Computed values

Task: estimate the PBEsol result for K2NaH2F [Cmcm].
Answer: mean electronic dielectric constant ε_∞ 2.643 and zero-frequency electronic refractive index (directional average) 1.626

Q: What does r2SCAN with HSE06's shift give for amorphous SiO2–CaO (52 mol% SiO2, 48 mol% CaO) (remark: a learned potential made the glass)?
A: The computed Tauc gap is 6.326 eV and the refractive index at a wavelength of 633 nm is 1.633.

Task: estimate the r2SCAN result for ordered Ta0.5Nb0.5C [P-3m1] (at 12 GPa).
Answer: ΔV/V -4.215 %

Task: estimate the PET-OMat-S (machine-learned potential) result for Rb2ZrBr6 [Fm-3m].
Answer: enthalpy of formation -1.8 eV per atom

Task: estimate the r2SCAN result for Mg2AlSi2 [P-1].
Answer: volume 18 A^3/atom

Q: What does r2SCAN+rVV10 give for Tl4SrBr6 [R-3c]?
A: The mean Bader charge on thallium atoms is 0.69 e, the mean Bader charge on strontium atoms is 1.55 e and the mean Bader charge on bromine atoms is -0.72 e.

Task: estimate the r2SCAN result for La6Ge3N2 [I4/mmm].
Answer: percentage of solar radiation absorbed by an opaque slab 59 %, luminous transmittance T_lum for a 10 nm thin film 35 %, spectral width of the hyperbolic regime 0.00 eV and interband ε_2 averaged over 800–2500 nm 15

Q: What does LDA give for cubic Cu3N?
A: The lowest zone-centre optic mode frequency (negative when imaginary) is 91.03 cm⁻¹.

Q: What does HSE06 give for Ag4Zn2F9 [C2/c]?
A: The computed band gap in one spin channel is 3.51 eV.

Task: estimate the r2SCAN result for YTaCo2Sb2 [Pmn2_1].
Answer: energy separation between the two highest valence bands 0.00 eV

Task: estimate the r2SCAN shifted to the HSE06 gap result for K2In3 [I4/mmm].
Answer: long-wavelength refractive index 4.36, high-frequency dielectric constant 19.0, RI at 589 nm 3.95, Δn(λ → ∞) 0.554, birefringence at 589 nm 0.336 and direct-transition absorption onset at α = 1 × 10⁴ cm⁻¹ 0.81 eV

Task: estimate the r2SCAN+rVV10 result for GeNF [Cmc2_1].
Answer: distance between the nearest germanium and fluorine atoms 1.73 Å and distance between the nearest germanium and nitrogen atoms 1.81 Å

Q: What does r2SCAN+rVV10 give for RbPuTeBr2 [Cmcm]?
A: The plutonium site moment is 4.80 μ_B and the tellurium site moment is -0.11 μ_B.

Q: What does PET-MAD-S 1.6 (machine-learned potential) give for Cu3GeN [Pm-3m] (remark: without LO-TO splitting)?
A: The highest Γ-point phonon frequency is 544 cm⁻¹.

Q: What does PBEsol give for Ca5VO6 [C2/m] (remark: not the ground state)?
A: The lowest zone-centre optic mode frequency (negative when imaginary) is 184.1 cm⁻¹.

Q: What does r2SCAN+DMFT at 600 K give for Ba4Mo3O10 [I4/mmm]?
A: The DMFT magnetic-ion character of the band-edge states (lesser of the two edge values, 0 if there is no gap or a broad band defines it) is 0.00 %.